{"compound": "rhombohedral AgGaTe2 (silver gallium telluride)", "space_group": "R3m, #160", "method": "DFT (r2SCAN)", "cell volume V (hexagonal axes, 12 atoms) [Å³]": 375.9}
{"compound": "In3Ga2As4P", "space_group": "R3m", "method": "DFT (PBEsol)", "unit-cell volume (hexagonal axes) [Å³]": 762.6, "number of formula units Z": 3, "volume per atom [Å³]": 25.42}